Within r2SCAN+rVV10, W2Au3P5 (space group #11) is found to have a volume of the unit cell of 322.0 Å³, a number of atoms in the cell of 20 and a volume per atom of 16.10 Å³.
SrLaRu2Ge2 (space group #99) was studied in DFT (LDA), where its cell volume V (Z = 1) equals 127.7 Å³.
Within SCAN+rVV10, Cu2VTeS3 (space group #8) is found to have a volume of the conventional unit cell (Z = 2) of 302.2 Å³ and a volume per atom of 21.59 Å³.
Within DFT-HSE06, Cs2MgCl4 (space group I4/mmm) is found to have a volume of the unit cell (Z = 2) of 448.0 Å³ and a volume per atom of 32.00 Å³.
HoSc2Mn9 (space group #166) was studied in DFT-r2SCAN, where its unit-cell volume (hexagonal axes) equals 615.2 Å³, its number of atoms in the cell equals 36 and its volume per atom equals 17.09 Å³.
InAl3As4 (space group #160) was studied in GFN1-xTB (tight binding), where its unit-cell volume (hexagonal axes) equals 545.6 Å³, its number of formula units Z equals 3 and its volume per atom equals 22.73 Å³.
Within HSEsol, Ti8Fe3Ni (space group #89) is found to have a unit cell volume (Z = 1) of 172.3 Å³.
Within SevenNet-l3i5 (machine-learned potential), NaScTi2O6 (space group #121) is found to have a cell volume V (Z = 2) of 218.0 Å³.